Crystal  Symmetry  Theory  Result
Li4In11Sb  I4/mmm  r²SCAN+rVV10  unit-cell volume (Z = 2) 733.1 Å³
rocksalt magnesium monoxide  -  PET-OMat-S+D3(BJ) (machine-learned potential)  unit-cell volume (8 atoms) 74.69 Å³; volume per atom 9.336 Å³
cotunnite-type zirconium(IV) oxide  -  BLYP  unit-cell volume 128.7 Å³; number of formula units Z 4
monoclinic K$_3$Rb$_3$H$_4$Br$_2$  C2, no. 5  vdW-DF2  unit-cell volume 745.7 Å³; number of formula units Z 2; volume per atom 31.07 Å³
orthorhombic Ta$_3$WS$_8$ (tantalum tungsten sulfide)  Cmmm, no. 65  PET-OMAD-S (machine-learned potential)  unit-cell volume 458.9 Å³; number of formula units Z 2
cubic LiPbIrH$_6$ (lithium lead iridium hydride)  F-43m, no. 216  r2SCAN  unit-cell volume (Z = 4) 389.9 Å³; volume per atom 10.83 Å³
TaRu5  P-62m  OFR2  unit-cell volume (6 atoms) 84.49 Å³; volume per atom 14.08 Å³
cubic CuSb (copper antimonide)  Fm-3m, no. 225  r2SCAN  unit-cell volume (Z = 4) 156.0 Å³
hexagonal Mg$_2$SSe  P6$_3$mc, no. 186  PBEsol  unit-cell volume 194.4 Å³; number of formula units Z 2
YScTa2O8  Cm  SevenNet-0 (machine-learned potential)  unit-cell volume 321.9 Å³; number of formula units Z 2; volume per atom 13.41 Å³
trigonal Zr$_3$Ta$_3$C$_4$ (zirconium tantalum carbide)  P3m1, no. 156  PET-OMat-S (machine-learned potential)  unit-cell volume 146.2 Å³; number of atoms in the cell 10; volume per atom 14.62 Å³
monoclinic Li$_3$Fe$_3$OF$_7$  Cc, no. 9  r2SCAN  unit-cell volume (56 atoms) 615.4 Å³
orthorhombic Li$_2$BiO$_2$(IO$_3$)  Pnnm, no. 58  r²SCAN+rVV10  unit-cell volume (36 atoms) 487.1 Å³; volume per atom 13.53 Å³
orthorhombic Au-Sn-Bi compound Au$_3$SnBi$_2$  Fmmm, no. 69  MACE-MPA-0 (machine-learned potential)  unit-cell volume 616.4 Å³; number of formula units Z 4; volume per atom 25.68 Å³
tetragonal La-Ir-In compound La$_2$Ir$_2$In  P4/mbm, no. 127  r2SCAN  unit-cell volume 238.1 Å³; number of atoms in the cell 10
tetragonal ZrFe$_2$Si$_2$ (zirconium iron silicide)  I4/mmm, no. 139  PBE  unit-cell volume 138.0 Å³; number of atoms in the cell 10
rhombohedral In-Sn compound In$_5$Sn  R32, no. 155  PBE  unit-cell volume (hexagonal axes, 18 atoms) 505.8 Å³
orthorhombic Sc-Ag-Zn compound Sc$_3$Ag$_4$Zn$_4$  Immm, no. 71  r2SCAN  unit-cell volume (Z = 2) 390.5 Å³
tetragonal AgHg$_2$GaTe$_4$ (silver mercury gallium telluride)  I-4, no. 82  HSE06+D3  unit-cell volume (Z = 2) 500.3 Å³
rhombohedral Sr-Cu-Sn compound SrCu$_2$Sn  R-3m, no. 166  r2SCAN  unit-cell volume (hexagonal axes, 12 atoms) 274.0 Å³
cubic CsPbCl3  Pm-3m  B3LYP  unit-cell volume 194.3 Å³; number of formula units Z 1
monoclinic Hf$_3$SnS$_5$Se$_2$Te  Cm, no. 8  PBE  unit-cell volume 616.2 Å³; number of formula units Z 2
GaAl6Sb4As3  R3m  LDA  unit-cell volume (hexagonal axes) 1077 Å³; number of formula units Z 3
monoclinic MgCdScN (magnesium cadmium scandium nitride)  P2/m, no. 10  PET-OMAD-S (machine-learned potential)  unit-cell volume (8 atoms) 140.6 Å³
tetragonal Sr-In compound Sr$_5$In$_3$  I4/mcm, no. 140  r2SCAN  unit-cell volume 1272 Å³; number of atoms in the cell 32
orthorhombic SrFeO(BO$_3$)  Pnma, no. 62  r²SCAN+U  unit-cell volume (28 atoms) 327.9 Å³; volume per atom 11.71 Å³
hexagonal niobium(IV) sulfide (NbS$_2$)  P-6m2, no. 187  rev-vdW-DF2  unit-cell volume 229.1 Å³; number of atoms in the cell 12
La2Rh3Hg  R-3m  r2SCAN  unit-cell volume (hexagonal axes) 362.6 Å³; number of atoms in the cell 18
monoclinic Sn$_3$Ge$_8$Si$_3$  Cm, no. 8  SevenNet-0 (machine-learned potential)  unit-cell volume (Z = 2) 708.1 Å³; volume per atom 25.29 Å³
orthorhombic YAuTi$_2$O$_6$ (yttrium gold titanium oxide)  Pmn2$_1$, no. 31  PBEsol  unit-cell volume (20 atoms) 234.3 Å³
monoclinic Li$_2$CdSiS$_2$Se$_2$  C2, no. 5  r2SCAN  unit-cell volume 353.8 Å³; number of formula units Z 2; volume per atom 22.11 Å³
trigonal Hg$_3$AsSeBr  P3, no. 143  r²SCAN+rVV10  unit-cell volume (6 atoms) 176.6 Å³